Simulation summary

Crystal, Space group, Theory, Remark, Result
In4SiS3, Pmmm, r2SCAN meta-GGA, -, unit cell volume (8 atoms) 175.9 Å³; volume per atom 21.99 Å³
GdAlO3, P3m1, SevenNet-0+D3(BJ) (machine-learned potential), -, unit cell volume 59.37 Å³; number of atoms in the cell 5
NiAlO2, #166, r2SCAN meta-GGA, -, unit cell volume (hexagonal axes) 116.5 Å³; number of atoms in the cell 12
MoFeGa, #107, SevenNet-0 (machine-learned potential), doubtful: it relaxed to a cell whose proportions differ from the given one's by over 8%, unit cell volume 81.85 Å³; number of formula units Z 2
ordered WTa0.5Nb0.5C2, #47, DFT (PBEsol), -, unit cell volume 84.71 Å³; number of atoms in the cell 8
BaAgN2, #123, DFT (PBEsol), -, unit cell volume 66.97 Å³; number of formula units Z 1; volume per atom 16.74 Å³
NbMo, #221, DFT (PBEsol), -, unit cell volume 32.55 Å³; number of formula units Z 1
HfSnC2, #115, PET-MAD-S 1.6 (machine-learned potential), -, unit cell volume 64.06 Å³; number of atoms in the cell 4
SrMgCu2Ge2, P-3m1, SCAN, -, unit cell volume 111.8 Å³; number of atoms in the cell 6; volume per atom 18.63 Å³
CoBe2As, #129, r2SCAN meta-GGA, -, unit cell volume (8 atoms) 107.8 Å³; volume per atom 13.47 Å³
CdHg2ZnTe4, Amm2, DFT-LDA, -, unit cell volume 513.4 Å³; number of atoms in the cell 16; volume per atom 32.09 Å³
Mo2AlN, P-6m2, DFT (PBEsol), -, unit cell volume 50.21 Å³; number of formula units Z 1
MgPdIn3, #107, r2SCAN+rVV10, -, unit cell volume 212.7 Å³; number of atoms in the cell 10
Ba4LuPt3O12, #12, r2SCAN meta-GGA, -, unit cell volume 595.6 Å³; number of formula units Z 2
Ba4Pd4LiAg3Zn4, #160, AM05, -, "unit cell volume (hexagonal axes, 48 atoms) 1154 Å³"
AlIn7, #187, r2SCAN meta-GGA, -, unit cell volume 200.2 Å³; number of formula units Z 1
Cs3KTa3BiO12, #166, MACE-MPA-0 (machine-learned potential), -, "unit cell volume (hexagonal axes, Z = 3) 888.0 Å³; volume per atom 14.80 Å³"
Ba2LaIrO6, #12, MACE-MPA-0 (machine-learned potential), -, unit cell volume 323.9 Å³; number of atoms in the cell 20; volume per atom 16.19 Å³
Hf2MnIr2PtAl2, #115, DFT (PBEsol), -, unit cell volume (8 atoms) 120.9 Å³
ZrPt6Ag, #38, DFT (PBEsol), -, unit cell volume (48 atoms) 750.0 Å³; volume per atom 15.62 Å³
Sr2Mn2O5, Pbam, r2SCANh, -, unit cell volume 223.9 Å³; number of formula units Z 2
YCrGe2, #63, PET-OMat-S (machine-learned potential), -, unit cell volume (16 atoms) 320.2 Å³
Rb2PbCr2O8, R-3m, r2SCAN+rVV10, -, "unit cell volume (hexagonal axes, Z = 3) 610.7 Å³"
Ag3SbTe3, #161, PET-OMAD-S (machine-learned potential), -, unit cell volume (hexagonal axes) 1155 Å³; number of atoms in the cell 42; volume per atom 27.50 Å³